MgY2Rh (P4/mmm) by MACE-MPA-0 (machine-learned potential) → lowest optical phonon at the zone centre (negative if imaginary) 76.73 cm⁻¹